Calculated properties

We ran r2SCAN on MnRu2Ti3 in #123 and found that its N(E_F) is 0.31 per eV per atom.

We ran r2SCAN on Al2Ru in #139 and found that its N(E_F) is 0.035 per eV per atom.

We ran r2SCAN+U+rVV10 on Cl6Cs2NaNi in #164 and found that its N(E_F) is 0.30 per eV per atom.

When AuCu14Sn in #38 is calculated with r2SCAN, the N(E_F) is 0.33 per eV per atom.

We ran r2SCAN+rVV10 on Sn6As2Se3S in C2/m and found that its N(E_F) is 0.39 per eV per atom.

We ran r2SCAN on Au4Si2Sn2Y3 in #71 and found that its N(E_F) is 0.26 per eV per atom.

When AgRhSc4 in #216 is calculated with r2SCAN, the N(E_F) is 0.87 per eV per atom.

When CsRb14Tl27 in P-62m is calculated with r2SCAN, the N(E_F) is 0.40 per eV per atom.

We ran r2SCAN on CoGa3Sn2Y3 in #189 and found that its N(E_F) is 0.34 per eV per atom.

We ran r2SCAN on Ga2NiV in #123 and found that its N(E_F) is 0.52 per eV per atom.

When Ag3Br2F6Ti in #12 is calculated with r2SCAN, the N(E_F) is 0.41 per eV per atom.

We ran r2SCAN on Ge5Se6 in #12 and found that its N(E_F) is 0.38 per eV per atom.

When CuYZn11 in #12 is calculated with r2SCAN, the N(E_F) is 0.23 per eV per atom.

We ran r2SCAN on Ca4Pt2Zn3 in #12 and found that its N(E_F) is 0.47 per eV per atom.

We ran r2SCAN on TaIrZn in Cmcm and found that its N(E_F) is 0.41 per eV per atom.

When AgBi2IrO8 in #65 is calculated with r2SCAN, the N(E_F) is 0.14 per eV per atom.

When As2ZnZr6 in #189 is calculated with r2SCAN, the N(E_F) is 0.56 per eV per atom.

We ran r2SCAN on CrTe6Ti3 in #148 and found that its N(E_F) is 0.57 per eV per atom.

We ran r2SCAN on CoMnNbRu in #216 and found that its N(E_F) is 0.26 per eV per atom.

When Au2Ca2Mg in #127 is calculated with r2SCAN, the N(E_F) is 0.52 per eV per atom.

We ran r2SCAN on GaSb3Ti2 in #115 and found that its N(E_F) is 0.42 per eV per atom.

When La2NaO6Pt in #14 is calculated with r2SCAN, the N(E_F) is 0.31 per eV per atom.

We ran r2SCAN on Fe4NbTi3 in #123 and found that its N(E_F) is 0.68 per eV per atom.

We ran r2SCAN on La2GeSi in Amm2 and found that its N(E_F) is 0.67 per eV per atom.